Q: What does HSE06 give for Al 2p3/2 core electrons in luzonite Ga0.75Al0.25As (space group P-43m)?
A: The core-electron binding energy (CEBE) measured from the VB top is 72.82 eV.

Q: What does r²SCAN give for O 1s core electrons in wolframite-type GaTaO4 (space group P2/c) (reference: IrO2, in space group 136)?
A: The core-electron binding energy (CEBE) measured from the VB top is 528.08 eV, the ΔBE is -1.92 eV, the core-level shift in the initial-state approximation is -3.50 eV and the final-state part of the XPS binding energy shift is 1.58 eV.

Q: What does r²SCAN give for O 1s core electrons in rhombohedral In2O3 (reference: IrO2, in space group 136)?
A: The core-electron binding energy (CEBE) measured from the VB top is 527.72 eV, the ΔBE is -2.28 eV, the core-level shift in the initial-state approximation is -3.56 eV and the final-state part of the XPS binding energy shift is 1.29 eV.

Task: estimate the r2SCAN+U result for Ba 3d5/2 core electrons in BaNi4O8 (space group R-3m).
Answer: core-electron binding energy (CEBE) measured from the VB top 777.92 eV

Q: What does r²SCAN give for Hf 4f core electrons in Hf2ZrN4 (space group Cmcm) (reference: hafnium, in space group 194)?
A: The core-electron binding energy (CEBE) measured from the VB top is 14.34 eV, the ΔBE is 0.14 eV, the core-level shift in the initial-state approximation is -1.05 eV and the final-state part of the XPS binding energy shift is 1.18 eV.

Q: What does HSE06 give for Ca 2p3/2 core electrons in CaV2O6 (space group C2/m)?
A: The core-electron binding energy (CEBE) measured from the VB top is 342.50 eV.

Q: What does r²SCAN give for O 1s core electrons in monoclinic Gd2MoO6 (reference: IrO2, in space group 136)?
A: The core-electron binding energy (CEBE) measured from the VB top is 528.42 eV, the ΔBE is -1.58 eV, the core-level shift in the initial-state approximation is -2.80 eV and the final-state part of the XPS binding energy shift is 1.23 eV.

Task: estimate the HSE06 result for Zn 2p3/2 core electrons in ordered Mg0.5Zn0.5Se (space group I-42d).
Answer: core-electron binding energy (CEBE) measured from the VB top 1017.91 eV

Q: What does HSE06 give for the O 1s core level of AlTaO4 (space group C2/m)?
A: The core-electron binding energy (CEBE) measured from the VB top is 526.79 eV.